Formula & Space group & Theory & Result \\
\hline
Mo2WSi6 & C222 & DFT (r2SCAN) & cell volume V (18 atoms) 239.6 Å³ \\
rhombohedral perovskite potassium niobium oxide & - & vdW-DF & cell volume (hexagonal axes) 208.3 Å³; number of atoms in the cell 15 \\